Calculations on a fluorine substitutional on oxygen (F_{O}) in ordered Ga0.5Al1.5O3 (space group R-3, no. 148) (Wyckoff position 18f (0.0, 0.31, 0.13)) with r2SCAN with HSE06 band edges (remark: further charges may be stable) yield a number of unpaired electrons per defect of charge +1 of 0.00 and a number of unpaired electrons per defect of charge 0 of 1.
With r2SCAN with HSE06 band edges, we obtain for N on O's site in Ni2Sc2O7 (space group Fd-3m) (site 48f at 0.34 0.12 0.12) a number of unpaired electrons per defect of charge +3 of 0.00, a number of unpaired electrons per defect of charge +2 of 1 and a number of unpaired electrons per defect of charge 0 of 1.
Calculations on the oxygen self-interstitial (O_{i}) in Lu1 Nb1 O4 (space group P2/c, no. 13) with r2SCAN with HSE06 band edges yield a number of unpaired electrons per defect of charge +2 of 0.00, a number of unpaired electrons per defect of charge +1 of 1, a number of unpaired electrons per defect of charge 0 of 0.00 and a number of unpaired electrons per defect of charge -2 of 0.00.
With r2SCAN with HSE06 band edges, we obtain for a carbon vacancy (V_{C}) in rhombohedral Al4C3 (space group R-3m, no. 166) (Wyckoff position 6c at (0, 0, 0.22)) (remark: further charges may be stable) a number of unpaired electrons per defect of charge +2 of 0.00, a number of unpaired electrons per defect of charge +1 of 1 and a number of unpaired electrons per defect of charge 0 of 0.00.
Calculations on a magnesium substitutional on gallium (Mg_{Ga}) in Ca1 Ga3 La1 S7 (space group P21, no. 4) (position 2a, x/a = 0.51, y/b = 0.15, z/c = 0.76) with r2SCAN with HSE06 band edges yield a number of unpaired electrons per defect of charge +1 of 0.00, a number of unpaired electrons per defect of charge 0 of 1 and a number of unpaired electrons per defect of charge -1 of 0.00.
With r2SCAN with HSE06 band edges, we obtain for interstitial lithium (Li_{i}) in C3 O9 Y2 (space group I213, no. 199) (remark: further charges may be stable) a number of unpaired electrons per defect of charge +1 of 0.00 and a number of unpaired electrons per defect of charge 0 of 1.
Calculations on an antimony substitutional on tungsten (Sb_{W}) in triclinic WO3 (space group P-1, no. 2) (2i position, fractional coordinates 0.25, 0.53, 0.72) with r2SCAN with HSE06 band edges yield a number of unpaired electrons per defect of charge +2 of 1, a number of unpaired electrons per defect of charge +1 of 0.00, a number of unpaired electrons per defect of charge 0 of 1 and a number of unpaired electrons per defect of charge -1 of 0.00.
Calculations on a manganese substitutional on magnesium (Mn_{Mg}) in ordered Mg0.5Zn0.5Se (space group P3m1, no. 156) with r2SCAN+rVV10 with HSE06 band edges (remark: further charges may be stable) yield a number of unpaired electrons per defect of charge 0 of 5.
With r2SCAN with HSE06 band edges, we obtain for a boron antisite on the sulfur site (B_{S}) in B4 Ca1 S7 (space group Pmn21, no. 31) (4b site (0.24, 0.84, 0.51)) (remark: further charges may be stable) a number of unpaired electrons per defect of charge +2 of 1, a number of unpaired electrons per defect of charge +1 of 0.00, a number of unpaired electrons per defect of charge -1 of 0.00, a number of unpaired electrons per defect of charge -2 of 1 and a number of unpaired electrons per defect of charge -3 of 0.00.
Calculations on a tin antisite on the tellurium site (Sn_{Te}) in O6 Sn1 Sr1 Te1 (space group P312, no. 149) with r2SCAN with HSE06 band edges (remark: further charges may be stable) yield a number of unpaired electrons per defect of charge 0 of 2, a number of unpaired electrons per defect of charge -1 of 1 and a number of unpaired electrons per defect of charge -2 of 0.00.
With r2SCAN with HSE06 band edges, we obtain for a tin substitutional on indium (Sn_{In}) in In1 P1 S1 Zn1 (space group R3m, no. 160) (remark: further charges may be stable) a number of unpaired electrons per defect of charge +1 of 0.00 and a number of unpaired electrons per defect of charge 0 of 1.
Calculations on a calcium antisite on the antimony site (Ca_{Sb}) in weberite-type Ca2Sb2O7 (4d position, fractional coordinates 0.25, 0.25, 0.75) with r2SCAN with HSE06 band edges (remark: further charges may be stable) yield a number of unpaired electrons per defect of charge -1 of 0.00, a number of unpaired electrons per defect of charge -2 of 1 and a number of unpaired electrons per defect of charge -3 of 0.00.
With r2SCAN+rVV10 with HSE06 band edges, we obtain for interstitial hydrogen (H_{i}) in Nb2 S9 (space group P-1, no. 2) a number of unpaired electrons per defect of charge +1 of 0.00, a number of unpaired electrons per defect of charge 0 of 1 and a number of unpaired electrons per defect of charge -1 of 0.00.
With r2SCAN with HSE06 band edges, we obtain for a nitrogen substitutional on oxygen (N_{O}) in Li2 O4 Rb2 Si1 (space group P-1, no. 2) (2i position, fractional coordinates 0.14, 0.36, 0.61) a number of unpaired electrons per defect of charge +2 of 1, a number of unpaired electrons per defect of charge +1 of 0.00, a number of unpaired electrons per defect of charge 0 of 1 and a number of unpaired electrons per defect of charge -1 of 0.00.
With r2SCAN with HSE06 band edges, we obtain for C on P's site in SrP2 (space group P21/c) (site 4e at 0.16 0.69 0.33) a number of unpaired electrons per defect of charge +1 of 0.00, a number of unpaired electrons per defect of charge 0 of 1 and a number of unpaired electrons per defect of charge -1 of 0.00.
Calculations on the lithium self-interstitial (Li_{i}) in Li8 O9 Ta2 (space group P-1, no. 2) with r2SCAN with HSE06 band edges (remark: further charges may be stable) yield a number of unpaired electrons per defect of charge +1 of 0.00 and a number of unpaired electrons per defect of charge 0 of 1.
Calculations on a zinc antisite on the sulfur site (Zn_{S}) in 15R-ZnS (space group R3m, no. 160) (position 3a, x/a = 0, y/b = 0, z/c = 0.32) with r2SCAN with HSE06 band edges (remark: further charges may be stable) yield a number of unpaired electrons per defect of charge +2 of 0.00, a number of unpaired electrons per defect of charge +1 of 1, a number of unpaired electrons per defect of charge 0 of 0.00, a number of unpaired electrons per defect of charge -1 of 1 and a number of unpaired electrons per defect of charge -2 of 0.00.
With r2SCAN with HSE06 band edges, we obtain for a phosphorus vacancy (V_{P}) in Cu4 P10 Sn1 (space group R3m, no. 160) (9b site (0.17, 0.83, 0.33)) a number of unpaired electrons per defect of charge +1 of 0.00 and a number of unpaired electrons per defect of charge 0 of 1.
Calculations on F on S's site in InGeS3 (space group P-31m) with r2SCAN+rVV10 with HSE06 band edges yield a number of unpaired electrons per defect of charge +1 of 0.00, a number of unpaired electrons per defect of charge 0 of 1 and a number of unpaired electrons per defect of charge -1 of 0.00.
With r2SCAN+rVV10 with HSE06 band edges, we obtain for the selenium self-interstitial (Se_{i}) in wurtzite CdSe (space group P63mc, no. 186) a number of unpaired electrons per defect of charge +1 of 1 and a number of unpaired electrons per defect of charge 0 of 0.00.
Calculations on Ba on Rb's site in Rb4Mg3H10 (space group Cmce) (site 8f at 0 0.04 0.36) with r2SCAN with HSE06 band edges (remark: further charges may be stable) yield a number of unpaired electrons per defect of charge +1 of 0.00 and a number of unpaired electrons per defect of charge 0 of 1.
Calculations on a cadmium antisite on the arsenic site (Cd_{As}) in chalcopyrite CdSiAs2 with r2SCAN with HSE06 band edges yield a number of unpaired electrons per defect of charge +1 of 0.00, a number of unpaired electrons per defect of charge 0 of 1 and a number of unpaired electrons per defect of charge -1 of 0.00.
Calculations on a calcium substitutional on germanium (Ca_{Ge}) in zinc blende Ge0.5Si0.5 (space group F-43m, no. 216) with r2SCAN with HSE06 band edges (remark: further charges may be stable) yield a number of unpaired electrons per defect of charge 0 of 0.00, a number of unpaired electrons per defect of charge -1 of 1 and a number of unpaired electrons per defect of charge -2 of 0.00.
With r2SCAN with HSE06 band edges, we obtain for a silicon vacancy (V_{Si}) in Cu2 S2 Se1 Si1 (space group Imm2, no. 44) (remark: further charges may be stable) a number of unpaired electrons per defect of charge 0 of 0.00, a number of unpaired electrons per defect of charge -1 of 3 and a number of unpaired electrons per defect of charge -2 of 0.00.